First-principles data

We ran r2SCAN on Ca3Fe2Sn7 (No. 65) and found that its net magnetic moment per formula unit is 0.00 μB. We ran r2SCAN on Li2As (No. 62) and found that its total spin moment per formula unit is 0.00 μB.